YLuCu2In4 (space group Amm2) was studied in HSE06 hybrid DFT, where its unit cell volume (16 atoms) equals 341.6 Å³.